| compound | space group | theory | remark | result |
|---|---|---|---|---|
| Fe3Rh | P4/mmm, No. 123 | DFT (r2SCAN) | - | unit cell volume (Z = 1) 50.28 Å³; volume per atom 12.57 Å³ |
| ZnCd2Al2S6 | P1, No. 1 | DFT-PBEsol | - | unit cell volume 248.5 Å³; number of atoms in the cell 11 |
| Zr2TiSi2 | P4/mbm, No. 127 | DFT-PBEsol | - | unit cell volume 172.4 Å³; number of atoms in the cell 10 |
| TbPt2Ge2 | P4/nmm, No. 129 | DFT (r2SCAN) | - | unit cell volume (10 atoms) 184.2 Å³; volume per atom 18.42 Å³ |
| LiScAgAl | F-43m | DFT-PBEsol | - | unit cell volume 263.7 Å³; number of formula units Z 4; volume per atom 16.48 Å³ |
| MnCo4 | I4/m, No. 87 | HISS | doubtful: it relaxed to a cell whose proportions differ from the given one's by over 8% | unit cell volume (Z = 2) 126.5 Å³ |
| C24H32Cl12N6O2Pd3 | P-1, No. 2 | r2SCAN+rVV10 | - | unit cell volume (Z = 1) 891.1 Å³ |
| MnCo3Ni6 | P21/m, No. 11 | MEAM (force field) | - | unit cell volume (20 atoms) 222.6 Å³ |
| KPb5ScO12 | C2/m, No. 12 | r2SCAN+rVV10 | - | unit cell volume 1192 Å³; number of atoms in the cell 76 |
| CuZnAuGeTe4 | I-4, No. 82 | HSE06+D3 | - | unit cell volume 434.9 Å³; number of atoms in the cell 16 |
| CrMoB4 | P6/mmm, No. 191 | DFT-PBEsol | - | unit cell volume 96.55 Å³; number of formula units Z 2 |
| Hf2Au | I4/mmm | DFT (LDA) | - | unit cell volume 115.6 Å³; number of formula units Z 2 |
| SrZnGa | Imm2 | PET-MAD-S 1.6 (machine-learned potential) | - | unit cell volume 283.7 Å³; number of atoms in the cell 12; volume per atom 23.65 Å³ |
| HfTiMoCo | P4mm, No. 99 | DFT (r2SCAN) | - | unit cell volume 63.20 Å³; number of atoms in the cell 4; volume per atom 15.80 Å³ |
| PdAu5Cu4 | Cmmm | r2SCAN+rVV10 | - | unit cell volume 292.7 Å³; number of formula units Z 2 |
| Zr3Ti2SiAs2 | Cmcm, No. 63 | DFT (r2SCAN) | - | unit cell volume (32 atoms) 567.4 Å³ |
| AgPt2Te3 | P-3m1, No. 164 | DFT (r2SCAN) | - | unit cell volume (12 atoms) 295.0 Å³; volume per atom 24.58 Å³ |
| XeIBr | P21/c, No. 14 | DFT (r2SCAN) | - | unit cell volume (12 atoms) 627.1 Å³ |
| AgIr7 | P4/mmm | GFN1-xTB (tight binding) | - | unit cell volume (Z = 1) 124.6 Å³; volume per atom 15.57 Å³ |
| Sr3Cu4Zn4 | Immm | r2SCAN+rVV10 | - | unit cell volume 461.8 Å³; number of formula units Z 2 |
| HgBe3Te4 | I-42m | r2SCAN+rVV10 | - | unit cell volume 400.5 Å³; number of atoms in the cell 16 |
| BaCO3 | Pmmn, No. 59 | DFT (r2SCAN) | - | unit cell volume (10 atoms) 133.0 Å³ |
| Ni4Ir3 | I4/mmm, No. 139 | DFT (r2SCAN) | - | unit cell volume (Z = 2) 172.9 Å³ |
| Mg2Y4Ge3Sb | Amm2 | PET-MAD-S 1.6 (machine-learned potential) | - | unit cell volume (Z = 2) 467.0 Å³; volume per atom 23.35 Å³ |